Sc4PdSnO (Cmcm); DFT (r2SCAN); Sc-3d N(EF) per eV per Sc atom: 0.61; Pd-4d N(EF) per eV per Pd atom: 0.11; Sn-5s N(EF) per eV per Sn atom: 0.004; Sn-5p N(EF) per eV per Sn atom: 0.099; O-2p N(EF) per eV per O atom: 0.024
Cr₂MoC₂ (No. 63); DFT (r2SCAN); maximum local magnetic moment: 1.97 μB; magnetisation μ0M: 0.00 T; unsigned degree of spin polarisation at EF: 0.00 %; ferromagnetic stabilization energy relative to the lowest competing magnetic order: -110 meV per magnetic atom
IrRhTi₄ (No. 12); DFT (r2SCAN); Im ε_inter at ħω = 0.5 eV: 46; Im ε_inter at ħω = 0.75 eV: 52; Im ε_inter at ħω = 1 eV: 44; Im ε_inter at ħω = 1.25 eV: 34; Im ε_inter at ħω = 1.5 eV: 32; Im ε_inter at ħω = 2 eV: 35
OsY₄Br₄ (No. 15); r2SCAN+rVV10; hole effective mass along c: 0.78 m_0; hole eff. mass (a direction): 46 m_0; mh* (∥ b): 47 m_0
Al₂Ir₃Mo (No. 123); DFT (r2SCAN); density of states at the Fermi level with spin-orbit coupling: 0.19 per eV per atom
RhZr₂Y (No. 99); DFT (r2SCAN); site-resolved magnetic moment (Y): 0.17 μB
PtCu₂Y₂SrBa₂O₁₀ (No. 12); DFT (r2SCAN) (remark: without LO-TO splitting); top zone-centre optical mode: 642 1/cm
Mo7Rh (P4/mmm); DFT (PBEsol); K0: 277 GPa
InZnY₂(110) surface (No. 225), film 12.8 angstroms in thickness; DFT-LDA; electron work function: 3.92 eV
SbAsTe₃ (No. 62); r2SCAN+rVV10; vibrational Helmholtz energy A_vib at 50 K: 17 meV per atom; vibrational Helmholtz energy A_vib at 100 K: 9 meV per atom; vibrational Helmholtz energy A_vib at 200 K: -22 meV per atom; vibrational Helmholtz energy A_vib at 298 K: -65 meV per atom; vibrational Helmholtz energy A_vib at 600 K: -241 meV per atom; vibrational Helmholtz energy A_vib at 1000 K: -534 meV per atom
TcNiZnO₄ (No. 1); r2SCAN+U; electron effective mass: 5.80 m_0
Zn₆Au₂Sr (No. 123); DFT (r2SCAN); distance between the nearest gold and zinc atoms: 2.62 Å; Zn–Zn nearest-neighbor distance: 2.67 Å; distance between the nearest strontium and gold atoms: 3.28 Å
MnPO₄F (No. 2); r2SCAN+U; K0: 81 GPa
MgK₄F₆ (No. 167); DFT (r2SCAN); valence-band separation Ev1 − Ev2: 0.00 eV
BiRhY₂ (No. 11); r2SCAN+rVV10; G-modulus: 33.4 GPa; Young's modulus: 87.7 GPa; Poisson ratio: 0.31; crystallographic density Dx: 8.08 g cm⁻³; B: 74.8 GPa; universal anisotropy index A^U: 1.7
amorphous Ni50B38W12; DFT (r2SCAN) (remark: a learned potential made the glass; this method failed its lab check); total thermal conductivity at 300 K: 4.91 W/(m·K); electronic part of the thermal conductivity (κel) at 300 K: 4.25 W/(m·K); vibrational thermal conductivity κ_vib (300 K): 0.66 W/(m·K)